formula	symmetry	system	theory	remark	result
half-Heusler PdZrGe	F-43m	-	PBEsol	-	incompressibility 145 GPa
ZnInAsSe	R3m	at 600 K	r2SCAN+rVV10	-	intragrain lattice thermal conductivity along a for a grain size of 100 nm 2.8 W/(m·K); κL ∥ b (within one 100 nm grain) 2.8 W/(m·K); lattice thermal conductivity along the c axis within a single 100 nm grain 2.4 W/(m·K)
TlNpGeO5	C2/c	-	r2SCAN	-	hole effective mass at 18 degrees from the direction perpendicular to the bc plane 16 m_0; hole eff. mass (b direction) 30 m_0
orthorhombic Al2CaSr5O8F2	Fmm2	fluorine-site sulfur (S_F)	r2SCAN with HSE06 band edges	further charges may be stable	E(+/-) - E_VBM 1.28 eV; E_CBM - E(+/-) 4.72 eV